Calculated properties

We ran DFT (PBEsol) on monoclinic ordered ScGa<sub>0.5</sub>Al<sub>0.5</sub>O<sub>3</sub> in Cm, No. 8 and found that its cell volume is 218.8 Å³ and its number of atoms in the cell is 20.
When Bi2Te2Se in Cm is calculated with r2SCAN+D3(BJ), the cell volume is 669.3 Å³ and the number of formula units Z is 4.
We ran DFT (r2SCAN) on cubic MgRh<sub>6</sub>Sb<sub>6</sub>Yb<sub>4</sub> in Im-3m, No. 229 and found that its cell volume is 695.6 Å³, its number of formula units Z is 2 and its volume per atom is 20.46 Å³.
When NiFeO(AsO4) in Imma is calculated with r2SCAN+U, the cell volume (32 atoms) is 380.2 Å³.